| Formula | Space group | Case | Functional | Median mean free path of heat carriers [nm] | Median group velocity v_g of the heat carriers [km s⁻¹] | Median heat-carrier lifetime [ps] |
|---|---|---|---|---|---|---|
| 4H-BaSrMn2O6 | - | T = 300 K | r2SCAN+U | 9.7 | 3.0 | 4.5 |
| CaNi2O4 | P2/c | T = 600 K | r2SCAN+U | 16 | 4.1 | 3.6 |
| Li2CdSiO4 | Pmn2_1 | T = 600 K | r²SCAN | 25 | 2.6 | 8.6 |
| Mn2V3O8 | C2/m | T = 300 K | r2SCAN+U | 29 | 3.9 | 6.4 |
| Cs4Pa3O10 | I4/mmm | T = 600 K | r²SCAN | 5.3 | 2.3 | 3.0 |
| Sr3AlP3 | Cmce | T = 300 K | r2SCAN+rVV10 | 58 | 2.6 | 20 |
| RuTe2 | Pa-3 | at 300 K | r²SCAN | 59 | 2.5 | 24 |
| Sr2La2O5 | Cmce | T = 300 K | r²SCAN | 10 | 2.6 | 3.6 |